Task: estimate the r2SCAN result for LaGaOSe2 (space group Pca2_1) (evaluated at temperature T = 600 K).
Answer: heat-carrier mean free path (median) 15 nm, median heat-carrier speed 2.0 km s⁻¹ and median relaxation time τ of the heat carriers 8.2 ps